Computed values

* Tl₂Se₂Br [I4/mmm]: r2SCAN+rVV10 ρ_calc 7.46 g cm⁻³, energy relative to competing phases 62 meV per atom, cohesive energy of the solid 2.79 eV per atom, DOS at the Fermi level 0.18 per eV per atom
* KZnSb₂ [P4/nmm]: r2SCAN+rVV10 energy relative to competing phases 57 meV per atom, DOS at the Fermi level 0.27 per eV per atom
* shandite-type Co₃InSnS₂: r2SCAN ρ_calc 7.32 g cm⁻³, cohesive energy of the solid 4.01 eV per atom
* HfSnCl₆ [R3̄]: HSE06 calculated band-gap energy 3.5 eV
* AgLiZnS₂ [I4̄m2]: HSE06@PBE calculated band-gap energy 1.7 eV
* LuGa₃O₆ [R3]: HSE06@PBE calculated min. direct gap 4.432 eV
* CaCuAs [P6₃/mmc]: r2SCAN+rVV10 ΔE_f -0.9 eV per atom
* Lu₂In₃Sn₃ [R3̄m]: r2SCAN+rVV10 net magnetic moment μ 0.0 μB per atom
* Cs₂Au₂Cl₅ [I4̄2m]: r2SCAN transport spin polarisation P_t (negative for minority spin) 0.0 %, smallest principal value of the plasma frequency tensor 0.05 eV, maximum plasma frequency (r2SCAN) 4.14 eV, bulk resistivity times mean free path, ρ_0λ 64.3 10⁻¹⁶ Ω m², ρλ along the best axis 21.4 10⁻¹⁶ Ω m², rms Fermi velocity 7.49 10⁵ m/s
* Pd₂In₃ [P3̄m1]: PBEsol ρλ along the c-axis 19.02 10⁻¹⁶ Ω m²
* CdHgS₂ [P3m1], at a pressure of 4 GPa: PBEsol frequency of the lowest Γ-point optical mode (negative values denote imaginary frequencies) 21.72 cm⁻¹
* thallium monosulfide [C2]: r2SCAN+rVV10 net magnetic moment μ 0.0 μB per atom